Simulation summary

According to BLYP+D3(BJ), rhombohedral SrCaNCl in R3m has a volume of the conventional unit cell (hexagonal axes, 12 atoms) of 244.6 Å³.
According to DFT (PBEsol), tetragonal dizirconium silicide in I4/mcm has a cell volume V of 226.2 Å³ and a number of atoms in the cell of 12.
At the r²SCAN+rVV10 level, orthorhombic Sm3InS in Pnma shows a unit cell volume of 557.0 Å³, a number of atoms in the cell of 20 and a volume per atom of 27.85 Å³.
According to MACE-MPA-0 (machine-learned potential), orthorhombic WNbIr2O8 in Pmmm has a cell volume (Z = 1) of 140.7 Å³.
At the r2SCAN meta-GGA level, trigonal Cd3STe2 in P3m1 shows a cell volume V of 381.9 Å³ and a number of atoms in the cell of 12.
According to r²SCAN+rVV10, tetragonal CaTeSe2 in P4/mmm has a volume of the conventional unit cell (Z = 1) of 106.7 Å³ and a volume per atom of 26.68 Å³.
At the r²SCAN+rVV10 level, trigonal Pd25Ge9 in P-3 shows a unit cell volume (Z = 1) of 499.1 Å³.
According to r²SCAN+U, rhombohedral CuFeF6 in R-3 has a unit-cell volume (hexagonal axes, Z = 3) of 285.6 Å³.
According to r2SCAN meta-GGA, tetragonal ErPt2Si2 in I4/mmm has a volume of the conventional unit cell of 168.7 Å³ and a number of formula units Z of 2.
According to r2SCAN meta-GGA, hexagonal LaCo4B in P6/mmm has a cell volume V (12 atoms) of 156.0 Å³ and a volume per atom of 13.00 Å³.
According to r2SCAN meta-GGA, BaFe2(PO4)2 in C2 has a conventional cell volume (26 atoms) of 375.7 Å³.
At the r²SCAN+rVV10 level, tetragonal Pb5Te4Se in I4/mmm shows a cell volume V of 663.6 Å³, a number of formula units Z of 2 and a volume per atom of 33.18 Å³.